First-principles data

crystal	space group	case	functional	remark	result
K2NaCo2F7	C2, no. 5	-	hybrid DFT (HSE06)	-	sizes of the largest moments within atomic spheres (Co) 2.63 μB
nickel iron selenide (NiFe$_2$Se$_4$)	C2/m, no. 12	biaxial ε$_∥$ = -0.75%, (001) plane	DFT (r2SCAN)	doubtful	lattice constant c 6.258 Å; density 6.559 g/cm³; mean distance to the nearest neighbour 2.465 Å; shortest distance from Fe to its first shell of neighbours 2.444 Å; longest distance from Fe to its first shell of neighbours 3.014 Å
CsLaNb2O7	P4/mmm	holes	r2SCAN+SOC	-	Seebeck coefficient at 900 K (doping 1e+18 per cm³) 821 μV/K; Seebeck coefficient at 900 K (doping 1e+19 per cm³) 623 μV/K; Seebeck coefficient at 900 K (doping 1e+20 per cm³) 425 μV/K; Seebeck coefficient at 900 K (doping 1e+21 per cm³) 230 μV/K
MnFeCo2	Fm-3m	-	DFT (r2SCAN)	-	magnetic moment 2.28 μB per atom
Ca$_3$In$_2$(SeO$_3$)$_6$	R-3c, no. 167	-	DFT (r2SCAN)	-	electrons per atom (filled shells, O 2p) 4.9; band centre from the valence band top (filled shells, O 2p) -2.58 eV
NiHf8Te6	Pmmn	-	DFT (r2SCAN)	-	formation energy -0.72 eV per atom
magnesium yttrium nitride (MgY$_3$N)	Pm-3m, no. 221	biaxial ε$_∥$ = +1.5%, (001) plane	LDA (VWN)	doubtful: the average over energy may be far from the value at the Fermi level itself, and can even change the other way	density of states within about 0.2 eV of the Fermi level 1.083 states/eV per atom
Mg-Sc-Mn-Ni compound MgSc$_5$Mn$_3$Ni$_3$	Imm2, no. 44	-	optPBE-vdW	doubtful: it includes the strain energy of another functional's geometry	formation energy -0.12 eV per atom
4H-SiC	P63mc	S on C's site next to interstitial H	hybrid DFT (HSE06)	S_C–H_i(+3) is lower with its parts further apart	binding energy (positive if they attract) (S_C(+2) + H_i(+1) → S_C–H_i(+3)) -0.78 eV
monolayer MoS2 on Ni(111)	-	-	r2SCAN+rVV10	-	unrelaxed work of separation 1.430 J/m²; spacing 2.078 Å; work function of the contact 5.031 eV; change of vacuum level on adding the sheet -0.082 eV
europium tin iodide (EuSnI$_4$)	C2/m, no. 12	-	r2SCAN+rVV10	-	formation energy -1.18 eV per atom
titanium silicide (TiSi)	Pm-3m, no. 221	-	hybrid DFT (HSE06)	-	density of states within about 0.2 eV of the Fermi level 0.956 states/eV per atom; mean Fermi velocity 3.420 10⁵ m/s
Ba9SrCa2	P4/mmm	-	DFT (r2SCAN)	-	rms Fermi velocity 2.96 ×10⁵ m/s; highest plasma frequency 1.87 eV
Nb-Ru-Zn compound NbRu$_2$Zn	Fm-3m, no. 225	-	hybrid DFT (HSE06)	-	formation energy -0.43 eV per atom
ZnCrO4	P2/c	-	LDA+U	doubtful	hole mass (harmonic mean over directions) 1.042 m_e
Ca-Cu-Zn-Ga compound CaCu$_4$ZnGa$_2$	R-3m, no. 166	-	DFT (r2SCAN)	-	states at the Fermi level 0.35 per eV per atom
Y2FeNi	P4/mmm	-	PET-OMat-S (machine-learned potential)	-	volume 18.8 Å³ per atom
LaHf2Zn9	R-3m	-	DFT (r2SCAN)	-	states at the Fermi level 0.48 per eV per atom
potassium cobalt iridium sulfide (KCoIrS$_3$)	P2$_1$/m, no. 11	-	DFT (r2SCAN)	-	hole mass (along [101]) 3.4 m_e; hole mass (along b) 5.6 m_e; hole mass (at 8° from [10−1]) 15 m_e
yttrium tin aluminum carbide (Y$_2$SnAlC)	P4/mmm, no. 123	-	DFT (PBEsol)	-	bulk modulus 96 GPa
NaNpO(PO$_4$)	C2/c, no. 15	-	r2SCAN shifted to the HSE06 gap	-	refractive index at long wavelengths 1.74; electronic permittivity 3.04; refractive index at 589 nm 1.78; birefringence at long wavelengths 0.210; birefringence at 589 nm 0.253; Abbe number 26
tin incorporated on aluminum, gallium or indium sites at the interface between In$_{0.5}$Al$_{0.5}$As and the In$_{0.5}$Ga$_{0.5}$As(001) substrate	-	at a coverage of 0.72 × 10¹⁴ atoms cm⁻²	DFT (r2SCAN)	-	segregation energy (from the interior of In0.5Ga0.5As) 0.06 eV; segregation energy (from the interior of In0.5Al0.5As) -0.16 eV
LaIrIn	Pnma	-	DFT (r2SCAN)	-	elastic constant (C44) 40.1 GPa; elastic constant (C55) 26.8 GPa; elastic constant (C66) 18.6 GPa
InBiSb2O6	Pc	-	DFT (PBEsol)	-	shear modulus (Hill average) 16.81 GPa; Young's modulus (Hill average) 41.63 GPa; highest zone-centre vibration of the computed cell 679.6 cm⁻¹; Poisson's ratio (Hill average) 0.238; longitudinal speed of sound in a polycrystal 2.828 km/s; transverse speed of sound in a polycrystal 1.657 km/s